First-principles data

According to DFT (r2SCAN), BaCl5Sc in C2/c has a crystal density of 3.51 g/cm3 and a cohesive energy of 4.37 eV per atom.
According to r2SCAN+U, MgMo2O4 in F-43m (no spin) has a crystal density of 5.95 g/cm3.
According to r2SCAN+U, O6TiV2 in Cm has a crystal density of 4.15 g/cm3 and a decomposition energy ΔE_d (compound minus competing phases) of 91 meV/atom.
According to DFT (r2SCAN), Fe6PSi2 in P-62m has a crystal density of 6.89 g/cm3, a decomposition energy ΔE_d (compound minus competing phases) of 11 meV/atom, a cohesive energy of 4.79 eV per atom and a DOS at E_F of 0.49 per eV per atom.
At the hybrid DFT (HSE06) level, Be2Hg3Se4Te in Imm2 shows a crystal density of 7.161 g/cm3, a mean distance to the closest neighbouring atom of 2.409 Å, a unit-cell edge length a of 4.084 Å, a length of lattice vector b of 21.12 Å, a c-axis length of 5.716 Å and an average Hg-site bond length (4 nearest neighbors) of 2.700 Å.
According to DFT (r2SCAN), Li2O6SiW in R-3 (ordered, space group R-3, 0% unlike pairs) has a crystal density of 5.367 g/cm3, a mean distance to the closest neighbouring atom of 1.811 Å and a unit-cell edge length a of 4.912 Å.
According to DFT (r2SCAN), Bi2PS2 in C2/m has a crystal density of 6.680 g/cm3, a mean distance to the closest neighbouring atom of 2.511 Å, a unit-cell edge length a of 10.73 Å, a length of lattice vector b of 4.018 Å, a c-axis length of 12.79 Å and a β (conventional cell) of 112.3 degrees.
At the r2SCAN+rVV10 level, amorphous Si35Se65 (remark: a learned potential made the glass) shows a volumetric mass density of 3.27 g/cm3.
At the DFT (r2SCAN) level, MgInO2 in Cmmm shows a crystal density of 4.94 g/cm3, a decomposition energy ΔE_d (compound minus competing phases) of 90 meV/atom and a cohesive energy of 4.62 eV per atom.
According to r2SCAN+rVV10, amorphous Zr45Hf37La18 oxynitride with 37% N (remark: a learned potential made the glass) has a mass per unit volume of 7.254 g/cm3, an elastic modulus of 128.383 GPa, an average cation CN of 6.052, an average bond length d_avg of 2.214 Å and an energy of formation of -2.924 eV per atom.
According to r2SCAN+rVV10, CuAu-ordered In0.5Al0.5As has a crystal density of 4.80 g/cm3, a decomposition energy ΔE_d (compound minus competing phases) of 12 meV/atom and a cohesive energy of 3.60 eV per atom.
At the DFT-PBEsol level, ClIO2Pu2 in P4mm shows a crystal density of 9.331 g/cm3, a mean distance to the closest neighbouring atom of 2.579 Å, a mean nearest-neighbour (NN) distance of chlorine for a coordination number of 18 of 3.510 Å and a mean nearest-neighbour (NN) distance of iodine for a coordination number of 18 of 3.668 Å.
According to rVV10, ordered Sn0.6Ge0.4Te2 in P-3m1 has a crystal density of 6.243 g/cm3, a mean distance to the closest neighbouring atom of 3.061 Å, a unit-cell edge length a of 4.422 Å and an average distance from the Te site to its first coordination shell of 3.096 Å.
At the r2SCAN+rVV10 level, amorphous 24.6Al2O3–43.5BaO–20.3La2O3–11.6SiO2 (mol%) (remark: a learned potential made the glass) shows a volumetric mass density of 4.87 g/cm3.
According to r2SCAN+rVV10, La2Sb4Zn in P-4m2 has a crystal density of 6.93 g/cm3, a decomposition energy ΔE_d (compound minus competing phases) of -44 meV/atom, a cohesive energy of 3.99 eV per atom and a DOS at E_F of 0.37 per eV per atom.
At the r2SCAN+rVV10 level, InSe2 in C2/m shows a crystal density of 5.78 g/cm3, a decomposition energy ΔE_d (compound minus competing phases) of 49 meV/atom and a cohesive energy of 3.20 eV per atom.
According to DFT (r2SCAN), D022 Ga3Ta has a crystal density of 10.41 g/cm3, a decomposition energy ΔE_d (compound minus competing phases) of 5 meV/atom, a cohesive energy of 4.32 eV per atom and a DOS at E_F of 0.16 per eV per atom.
At the r2SCAN+rVV10 level, amorphous Zn46Sn29Ga20In5 oxide (remark: a learned potential made the glass) shows a mass per unit volume of 5.982 g/cm3, an elastic modulus of 105.999 GPa, an average cation CN of 4.886, an average bond length d_avg of 2.009 Å and an energy of formation of -1.739 eV per atom.
At the r2SCAN+rVV10 level, amorphous 41.8Ta2O5–32.6BaO–25.5SiO2 (mol%) (remark: a learned potential made the glass) shows a mass per unit volume of 6.387 g/cm3, an elastic modulus of 75.676 GPa, an average cation CN of 5.921, an average bond length d_avg of 2.204 Å and an energy of formation of -3.139 eV per atom.
According to DFT-PBEsol, FeNiSn in F-43m has a crystal density of 8.109 g/cm3, a mean distance to the closest neighbouring atom of 2.494 Å, a unit-cell edge length a of 5.760 Å and an average Fe-site bond length (4 nearest neighbors) of 2.494 Å.
According to r2SCAN+rVV10, Ac2Ge2Te in R-3m has a crystal density of 7.89 g/cm3, a decomposition energy ΔE_d (compound minus competing phases) of -2 meV/atom, a cohesive energy of 4.87 eV per atom and a DOS at E_F of 0.37 per eV per atom.
According to a learned potential, a-Ge32Si14As11Se43 has a density (d) of 4.194 g/cm3, a number density (ρ_N) of 36.406 atoms/nm³ and an average number of nearest neighbors per atom of 3.031.
At the DFT (r2SCAN) level, B1 calcium sulphide shows a crystal density of 2.581 g/cm3, a mean distance to the closest neighbouring atom of 2.852 Å, a unit-cell edge length a of 5.704 Å and an average Ca-site bond length (6 nearest neighbors) of 2.852 Å. Measurements on it find a density of 2.58 g/cm³ (oldhamite, 298 K) and a = 5.689 Å (rock salt, 298 K, X-ray diffraction).
At the r2SCAN+U level, LaMnRhO4 in P21 shows a crystal density of 6.88 g/cm3 and a decomposition energy ΔE_d (compound minus competing phases) of 106 meV/atom.
At the DFT (r2SCAN) level, hexagonal vanadium diboride shows a crystal density of 5.18 g/cm3, a decomposition energy ΔE_d (compound minus competing phases) of -61 meV/atom, a cohesive energy of 6.44 eV per atom and a DOS at E_F of 0.40 per eV per atom. As measured, it has a density of 5070 kg/m³ and a cohesive energy of 438.2 kcal/mol, or 6.334 eV per atom (derived from the formation enthalpy).
According to r2SCAN+rVV10, perovskite BaZrS3 in Pnma has a crystal density of 4.34 g/cm3, a decomposition energy ΔE_d (compound minus competing phases) of -32 meV/atom and a cohesive energy of 5.65 eV per atom.
According to DFT (r2SCAN), LSO (lutetium orthosilicate) has a crystal density of 7.43 g/cm3, a decomposition energy ΔE_d (compound minus competing phases) of -10 meV/atom and a cohesive energy of 7.06 eV per atom. In experiments on Lu2SiO5 (C2/c), the density is 7.4 g/cm³.
At the PBE0 level, Hf3LiLuO16Si4 in P1 shows a crystal density of 6.71 g/cm3.
According to r2SCAN+rVV10, ordered Cd0.5Zn0.5S in P-4m2 has a crystal density of 4.56 g/cm3, a decomposition energy ΔE_d (compound minus competing phases) of 18 meV/atom and a cohesive energy of 3.15 eV per atom.
According to DFT (r2SCAN), GeO9Sr3V2 in P-3m1 has a crystal density of 5.72 g/cm3, a cohesive energy of 5.78 eV per atom and a DOS at E_F of 0.174 per eV per atom.
At the DFT (r2SCAN) level, cobalt(II) telluride in I4/m shows a crystal density of 8.078 g/cm3, a mean distance to the closest neighbouring atom of 2.501 Å, a unit-cell edge length a of 9.079 Å, a c-axis length of 3.721 Å and an average Co-site bond length (7 nearest neighbors) of 2.550 Å. Measurements on CoTe (B8, P63/mmc) find a density of 8.77 g/cm³.
According to DFT (r2SCAN), As8Mn7Ni8Ta in Pm has a crystal density of 8.21 g/cm3, a decomposition energy ΔE_d (compound minus competing phases) of 21 meV/atom, a cohesive energy of 4.18 eV per atom and a DOS at E_F of 0.35 per eV per atom.